First-principles data

According to revPBE+D3, tetragonal NaAlGe (P4/nmm, tetragonal) has a volume of the conventional unit cell of 121.1 Å³, a number of atoms in the cell of 6 and a volume per atom of 20.18 Å³.
At the PW91 level, rhombohedral InGaO3 (R3c, rhombohedral) shows a unit cell volume (hexagonal axes, Z = 6) of 344.2 Å³.
According to r²SCAN, half-Heusler MgCuSn has a cell volume (12 atoms) of 235.8 Å³.
At the r²SCAN level, orthorhombic Ni7Cd2B7 (Cmcm, orthorhombic) shows a cell volume (Z = 4) of 611.8 Å³ and a volume per atom of 9.560 Å³.